Computed values

Q: What does r2SCAN+rVV10 give for C8H7BF3K (Pca2_1, #29)?
A: The 1s-projected electron count per H site in the occupied bands is 0.7, the occupied H 1s band centre relative to the VBM is -5.30 eV, the 2p-projected electron count per F site in the occupied bands is 5.5 and the occupied F 2p band centre relative to the VBM is -4.97 eV.

Task: estimate the DFT (r2SCAN) result for K5Hf2F13 (C2/m, #12).
Answer: constant-volume specific heat (Cv, 298 K) 0.547 J/(g K)

Task: estimate the DFT (r2SCAN) result for the (101) CuAl2-type Ta2Ni surface (treated as non-magnetic).
Answer: WF 4.34 eV

Q: What does DFT (r2SCAN) give for YGeS (P4/nmm, #129)?
A: The absorption cross section per unit volume of a small sphere in water from 400 to 700 nm is 25 μm²/μm³ and the absorption cross section per unit volume of a small sphere in water from 700 to 1350 nm is 4.8 μm²/μm³.

Task: estimate the r2SCAN+rVV10 result for CrNbS5 (P2_1/m, #11) (300 K) (remark: metallic, and in good metals electrons carry most of the heat; the lattice part leaves out scattering by electrons, so may be too high).
Answer: lattice thermal conductivity along the a axis within a single 100 nm grain 1.6 W/m·K, lattice thermal conductivity κ_L of an individual 100 nm crystallite along the b axis 11 W/m·K and lattice thermal conductivity along the c axis within a single 100 nm grain 3.4 W/m·K

Task: estimate the r2SCAN+U result for MgNiGe2O6 (C2/c).
Answer: ∂E_g/∂p 3.7 meV/GPa, calculated hydrostatic deformation potential of the gap (dE_g/dlnV) -0.51 eV, calculated volume deformation potential of the minimum direct band gap -0.51 eV, relative change in magnetic moment per unit volumetric strain, (dM/M)/(dV/V) 0.01 and hydrostatic bulk modulus 135 GPa

Task: estimate the DFT (r2SCAN) result for UBC (Cmcm, #63).
Answer: volume 12.2 Å³/atom

Task: estimate the DFT (r2SCAN) result for Li4CuOsO6 (C2, #5).
Answer: magnetization 0.11 T